{"compound": "K2Hg(NO3)2", "space_group": "C2/m", "method": "r2SCAN", "energy above the convex hull [meV atom⁻¹]": 62, "cohesion energy [eV atom⁻¹]": 3.52, "D_calc [g/cm3]": 3.07, "formation energy with SOC [eV atom⁻¹]": -0.892}
{"compound": "Ca5Mn3Cl16", "space_group": "Cm", "method": "r2SCAN+U+rVV10", "energy above the convex hull [meV atom⁻¹]": 30, "D_calc [g/cm3]": 2.45}
{"compound": "Cl6CsNaRh", "space_group": "P312, no. 149", "method": "r2SCAN+rVV10", "energy above the convex hull [meV atom⁻¹]": 104, "cohesion energy [eV atom⁻¹]": 3.11, "D_calc [g/cm3]": 2.71}
{"compound": "Li2ZrCl6 (LZC)", "space_group": "R-3, no. 148", "method": "r2SCAN+rVV10", "energy above the convex hull [meV atom⁻¹]": 0.0, "cohesion energy [eV atom⁻¹]": 4.07, "D_calc [g/cm3]": 2.63, "measured": "Li2ZrCl6 (phase not stated): density = 2.5 g/cm³ (298 K)"}
{"compound": "CdHgI2", "space_group": "R3m, no. 160", "method": "r2SCAN+rVV10", "energy above the convex hull [meV atom⁻¹]": 87, "cohesion energy [eV atom⁻¹]": 1.69, "D_calc [g/cm3]": 6.47, "formation energy with SOC [eV atom⁻¹]": -0.414}
{"compound": "Br7CsK2Pb2", "space_group": "Imm2, no. 44", "method": "r2SCAN+rVV10", "energy above the convex hull [meV atom⁻¹]": 62, "cohesion energy [eV atom⁻¹]": 3.09, "D_calc [g/cm3]": 4.28, "formation energy with SOC [eV atom⁻¹]": -1.448}
{"compound": "PbRb2Sb2", "space_group": "C2/m, no. 12", "method": "r2SCAN+rVV10", "energy above the convex hull [meV atom⁻¹]": 36, "cohesion energy [eV atom⁻¹]": 2.51, "D_calc [g/cm3]": 5.36, "formation energy with SOC [eV atom⁻¹]": -0.442}
{"compound": "CoO3Ra", "space_group": "P6_3/mmc, no. 194", "method": "r2SCAN+U", "remark": "One compound that might be among its lowest competing phases, Ra8Co7O21 (structure by analogy, space group Fdd2, with 72 atoms in its primitive cell), went uncalculated, so the energy above the hull may be too low", "energy above the convex hull [meV atom⁻¹]": 0.0}
{"compound": "FeIK2O6", "space_group": "Fm-3m, no. 225", "method": "r2SCAN", "energy above the convex hull [meV atom⁻¹]": 60, "cohesion energy [eV atom⁻¹]": 3.66, "D_calc [g/cm3]": 4.92, "formation energy with SOC [eV atom⁻¹]": -1.188}
{"compound": "Cs2P2S6", "space_group": "Immm", "method": "r2SCAN+rVV10", "energy above the convex hull [meV atom⁻¹]": 0.0, "cohesion energy [eV atom⁻¹]": 3.56, "D_calc [g/cm3]": 2.94}
{"compound": "Fe2(OH)3Cl", "space_group": "C2/m", "method": "r2SCAN+U", "energy above the convex hull [meV atom⁻¹]": 0.0, "D_calc [g/cm3]": 3.20}
{"compound": "InRh2SbTa2", "space_group": "I-42d, no. 122", "method": "r2SCAN", "energy above the convex hull [meV atom⁻¹]": 19, "cohesion energy [eV atom⁻¹]": 5.76, "D_calc [g/cm3]": 11.46, "formation energy with SOC [eV atom⁻¹]": -0.473}